When TaRhIrPt (Pmmm) is calculated with r²SCAN, the imaginary part of the interband dielectric function at 0.5 eV is 8.6, the imaginary part of the interband dielectric function at 0.75 eV is 23, the imaginary part of the interband dielectric function at 1 eV is 40, the imaginary part of the interband dielectric function at 1.25 eV is 34, the imaginary part of the interband dielectric function at 1.5 eV is 24 and the imaginary part of the interband dielectric function at 2 eV is 31.
We ran MS1 on NiAs-type scandium monotelluride (P6_3/mmc) (-2.4% uniaxial strain along [11-20], other dimensions held) (remark: doubtful) and found that its average electron speed at the Fermi level is 3.382 10⁵ m/s.
We ran r²SCAN+rVV10 on Cs2SnSeS2 (C2/m) and found that its energy spacing of the two uppermost valence bands is 0.04 eV.
We ran PBEsol on RbLiSnCl6 (P312) (at 2 GPa) and found that its lowest q = 0 optical phonon frequency ν_opt (minus sign if imaginary) is 39.66 cm⁻¹, its mean electronic dielectric constant ε_∞ is 2.946, its direction-averaged n(0) is 1.716 and its extraordinary minus ordinary refractive index is -0.082.
We ran r²SCAN on IrB3 (P6_3/mmc) and found that its optical dielectric constant (real part, 633 nm) is -3.9 and its optical dielectric constant (imaginary part, 633 nm) is 7.3.
We ran r²SCAN+rVV10 with HSE06 band edges on Ni replacing Zn in Zn3Te2Se (Cc) (site 4a at 0.0 0.24 0.52) and found that its no. of unpaired electrons for defect charge +1 is 3, its no. of unpaired electrons for defect charge 0 is 2 and its no. of unpaired electrons for defect charge -1 is 1.
When YGeS (P4/nmm) is calculated with HSE06 (remark: without LO-TO splitting), the highest-frequency Γ mode without LO–TO splitting is 280 cm⁻¹.
We ran r²SCAN shifted to the HSE06 gap on Ba6Nb2O11 (P1) and found that its refractive index at 589 nm for light polarized at 23° to b is 2.02, its refractive index at 589 nm for light polarized at 51° to a is 2.03 and its refractive index at 589 nm approximately along c* is 2.04.
When a 2D sheet of GaS (gallium monosulfide) (C2/m) (3 layers) is calculated with HSE06+D3(BJ), the theoretical minimum vertical band gap is 2.941 eV and the hole effective mass (harmonic mean over directions) is 1.698 m_0. Measurements on bulk GaS (phase not stated) find a smallest direct gap of 3.05 eV (single crystal, 77 K).
When MgCd4O5 (I4/m) is calculated with r²SCAN, the electron mass m* in the basal (ab) plane is 0.19 m_0 and the effective mass of electrons along the crystallographic c axis is 0.19 m_0.
When SrCu2(BO3)2 (strontium copper borate) (I4/mcm) is calculated with r²SCAN, the magnitude of the Cu quadrupole coupling constant is 27.6 MHz, the frequency of the uppermost Cu NQR line is 14.0 MHz, the V_zz(B) is 2.58 ×10²¹ V/m², the η_Q(B) is 0.02, the magnitude of the B quadrupole coupling constant is 2.54 MHz and the frequency of the uppermost B NQR line is 1.27 MHz.
When MgCrCo2B4 (Pmmm) is calculated with HISS, the density of states within about 0.2 eV of the Fermi energy is 0.238 states/eV per atom.
We ran PBEsol+DMFT on the neutral Ti vacancy in Mg6YTi (P4/mmm) (32-atom cell) and found that its largest lasting magnetic moment of any d shell in the paramagnetic regime is 2.249 μB and its largest instantaneous d-shell moment m_inst is 2.642 μB.
When 2H-niobium(IV) selenide (+4.5% biaxial strain in the (0001) plane) is calculated with LDA (remark: without LO-TO splitting), the highest-frequency Γ mode without LO–TO splitting is 267 cm⁻¹.
When Pd2Ge3 (P63/mmc) is calculated with PET-OMAD-S (machine-learned potential) (remark: without LO-TO splitting), the highest-frequency Γ mode without LO–TO splitting is 214 cm⁻¹.
We ran r²SCAN+rVV10 on Dy4MgS7 (Cm) (remark: 4f levels left out) and found that its theoretical band gap is 1.23 eV.